DFT results

At the r2SCAN+rVV10 level, C13H9N3O [Cc] shows an occupation n_2p per N atom of 3.3 and a N 2p-band center vs. VBM (occupied states) of -4.13 eV.

According to DFT (r2SCAN), Fe2Sc2Pa [Immm, No. 71] has an occupation n_3d per Fe atom of 7.0 and a band center ε_3d − EF of occupied Fe states of -1.86 eV.

At the r2SCAN+rVV10 level, TlRbTeCl6 [P-31c, No. 163] shows an occupation n_4p per Rb atom of 6.0, a Rb 4p-band center vs. VBM (occupied states) of -9.61 eV, an occupation n_6s per Tl atom of 2.0, a Tl 6s-band center vs. VBM (occupied states) of -3.58 eV, an occupation n_6p per Tl atom of 0.7 and an occupation n_5s per Te atom of 2.0.

At the DFT (r2SCAN) level, UPa3N7 [Cmcm, No. 63] shows an occupation n_5f per U atom of 2.7, a U 5f-band center vs. VBM (occupied states) of -1.58 eV, an occupation n_2p per N atom of 3.7 and a N 2p-band center vs. VBM (occupied states) of -2.27 eV.

At the r2SCAN+rVV10 level, RuS3Cl8 [P-1] shows an occupation n_4d per Ru atom of 6.9, a Ru 4d-band center vs. VBM (occupied states) of -1.96 eV, an occupation n_3p per S atom of 3.6, an occupation n_3p per Cl atom of 5.2 and a Cl 3p-band center vs. VBM (occupied states) of -2.83 eV.

At the r2SCAN+U+rVV10 level, MnCuNa2Br6 [P1, No. 1] shows an occupation n_3d per Cu atom of 9.5, a Cu 3d-band center vs. VBM (occupied states) of -2.15 eV, an occupation n_3d per Mn atom of 5.2, a Mn 3d-band center vs. VBM (occupied states) of -3.20 eV, an occupation n_4p per Br atom of 5.6 and a Br 4p-band center vs. VBM (occupied states) of -2.00 eV.

According to DFT (r2SCAN), Ga4ZrY [Immm, No. 71] has an occupation n_4d per Y atom of 2.2, a band center ε_4d − EF of occupied Y states of -2.32 eV, an occupation n_4d per Zr atom of 3.0, a band center ε_4d − EF of occupied Zr states of -1.80 eV, an occupation n_4s per Ga atom of 0.9 and a band center ε_4s − EF of occupied Ga states of -7.64 eV.

At the r2SCAN+rVV10 level, SnSrAs [P4/nmm, No. 129] shows an occupation n_5s per Sn atom of 1.6, a band center ε_5s − EF of occupied Sn states of -7.16 eV, an occupation n_5p per Sn atom of 2.5, an occupation n_4s per As atom of 1.7, a band center ε_4s − EF of occupied As states of -10.30 eV and an occupation n_4p per As atom of 4.4.

According to DFT (r2SCAN), Ni7Co3 [Amm2, No. 38] has an occupation n_3d per Co atom of 7.7, a band center ε_3d − EF of occupied Co states of -3.08 eV, an occupation n_3d per Ni atom of 8.8 and a band center ε_3d − EF of occupied Ni states of -2.43 eV.

At the r2SCAN+U level, SrCeTi2O6 [I-42m] shows an occupation n_2p per O atom of 5.0 and a band center ε_2p − EF of occupied O states of -5.64 eV.

At the DFT (r2SCAN) level, Pt2ZrSc [Amm2, No. 38] shows an occupation n_3d per Sc atom of 1.8, a band center ε_3d − EF of occupied Sc states of -2.52 eV, an occupation n_4d per Zr atom of 2.9, a band center ε_4d − EF of occupied Zr states of -2.72 eV, an occupation n_5d per Pt atom of 9.0 and a band center ε_5d − EF of occupied Pt states of -3.78 eV.

According to DFT (r2SCAN), Ag2SiS3 [C2/c, No. 15] has an occupation n_4d per Ag atom of 9.8, an Ag 4d-band center vs. VBM (occupied states) of -3.57 eV, an occupation n_3p per Si atom of 2.2, an occupation n_3p per S atom of 4.7 and a S 3p-band center vs. VBM (occupied states) of -3.49 eV.

At the DFT (r2SCAN) level, Ca2ZrTiGe2O10 [P-1] shows an occupation n_4p per Ge atom of 1.0, a Ge 4p-band center vs. VBM (occupied states) of -3.90 eV, an occupation n_2p per O atom of 5.0 and an O 2p-band center vs. VBM (occupied states) of -2.02 eV.

At the DFT (r2SCAN) level, Ga2Zr5Si [I4/mcm, No. 140] shows an occupation n_3p per Si atom of 3.1 and a band center ε_3p − EF of occupied Si states of -2.65 eV.

According to DFT (r2SCAN), Zr3Lu4O12 [P-1, No. 2] has an occupation n_2p per O atom of 4.9 and an O 2p-band center vs. VBM (occupied states) of -2.14 eV.

According to DFT (r2SCAN), Bi4PtRh2 [Fdd2, No. 43] has an occupation n_4d per Rh atom of 8.5, a band center ε_4d − EF of occupied Rh states of -2.44 eV, an occupation n_5d per Pt atom of 9.0, a band center ε_5d − EF of occupied Pt states of -3.63 eV, an occupation n_6s per Bi atom of 1.8 and a band center ε_6s − EF of occupied Bi states of -11.25 eV.

At the r2SCAN+rVV10 level, C8H8Cd2N16 [P21/c, No. 14] shows an occupation n_4d per Cd atom of 10, a Cd 4d-band center vs. VBM (occupied states) of -6.59 eV, an occupation n_2p per C atom of 2.2, a C 2p-band center vs. VBM (occupied states) of -5.70 eV, an occupation n_2p per N atom of 3.6 and a N 2p-band center vs. VBM (occupied states) of -4.47 eV.

According to r2SCAN+rVV10, RbAsCl6 [F-43m, No. 216] has an occupation n_4p per Rb atom of 6.0, a Rb 4p-band center vs. VBM (occupied states) of -8.49 eV, an occupation n_4s per As atom of 1.4, an As 4s-band center vs. VBM (occupied states) of -12.29 eV, an occupation n_4p per As atom of 2.4 and an occupation n_3p per Cl atom of 5.4.

According to r2SCAN+rVV10, CrPd2Te6 [C2/m, No. 12] has an occupation n_4d per Pd atom of 9.1, a band center ε_4d − EF of occupied Pd states of -4.01 eV, an occupation n_3d per Cr atom of 4.9, a band center ε_3d − EF of occupied Cr states of -2.06 eV, an occupation n_5s per Te atom of 1.9 and a band center ε_5s − EF of occupied Te states of -11.38 eV.

According to r2SCAN+U, Mo2CrAgO8 [P-3m1, No. 164] has an occupation n_2p per O atom of 4.8 and an O 2p-band center vs. VBM (occupied states) of -3.20 eV.

At the DFT (r2SCAN) level, Ba3Sr7Ca2 [P2/m] shows an occupation n_5p per Ba atom of 6.0 and a band center ε_5p − EF of occupied Ba states of -14.60 eV.

According to DFT (r2SCAN), Cu4Ni7Co [P-3m1, No. 164] has an occupation n_3d per Co atom of 7.7, a band center ε_3d − EF of occupied Co states of -2.99 eV, an occupation n_3d per Ni atom of 8.8, a band center ε_3d − EF of occupied Ni states of -2.11 eV, an occupation n_3d per Cu atom of 9.8 and a band center ε_3d − EF of occupied Cu states of -3.07 eV.

At the DFT (r2SCAN) level, Ru2BiLaO7 [Imma, No. 74] shows an occupation n_5d per La atom of 1.1, a band center ε_5d − EF of occupied La states of -4.92 eV, an occupation n_4f per La atom of 0.3, a band center ε_4f − EF of occupied La states of -3.67 eV, an occupation n_6s per Bi atom of 1.8 and a band center ε_6s − EF of occupied Bi states of -9.52 eV.

At the DFT (r2SCAN) level, Sc8P3Te4S [R-3m] shows an occupation n_5p per Te atom of 4.7, a band center ε_5p − EF of occupied Te states of -3.86 eV, an occupation n_3p per S atom of 4.8 and a band center ε_3p − EF of occupied S states of -5.40 eV.